Computed values

compound	symmetry	theory	result
TiAgAl2	P4mm	PET-OMat-S (machine-learned potential)	mean atomic volume 16.6 Å^3/atom
PdAs3	Im-3	DFT-r2SCAN	reflectance at 450 nm 51 %; reflectance at 550 nm 54 %; reflectance at 633 nm 53 %; reflectance at 650 nm 52 %